At the r²SCAN level, Al4Au4Sr3 in Immm shows an average net Bader charge per Sr atom of 1.36 e, an average net Bader charge per Au atom of -2.26 e and an average net Bader charge per Al atom of 1.24 e.
At the r²SCAN level, Zn7MgY2 in P-4m2 shows a K0 of 76 GPa.
At the r²SCAN level, Pt4RbO8 in R-3m shows a theoretical energy gap Eg in the insulating spin channel of 2.11 eV.
According to r2SCAN+rVV10, TaCr2Te6 in C2/m has a net spin moment of 0.6 μ_B/atom.
According to r²SCAN, Ga2ZnTeS3 in P1 has an electron m* at 7° relative to [11−1] of 0.21 m₀, an electron m* at 4° relative to [1−10] of 0.24 m₀ and an electron m* at 6° relative to [111] of 0.29 m₀.
At the r²SCAN level, W2La2Si2C in C2/m shows a nearest-neighbour W–C distance of 2.04 angstrom, a nearest-neighbour W–Si distance of 2.57 angstrom and a nearest-neighbour La–C distance of 2.76 angstrom.
According to r2SCAN+SOC, n-type conduction in SrBa4F10 in I4/m has an absolute Seebeck coefficient S(T = 900 K) at doping level N = 1e+18 cm⁻³ of -565 uV/K, an absolute Seebeck coefficient S(T = 900 K) at doping level N = 1e+19 cm⁻³ of -368 uV/K, an absolute Seebeck coefficient S(T = 900 K) at doping level N = 1e+20 cm⁻³ of -187 uV/K and an absolute Seebeck coefficient S(T = 900 K) at doping level N = 1e+21 cm⁻³ of -84 uV/K.
At the r²SCAN level, Co4NiPt3 in Immm shows an average net Bader charge per Co atom of 0.38 e, an average net Bader charge per Ni atom of 0.36 e and an average net Bader charge per Pt atom of -0.63 e.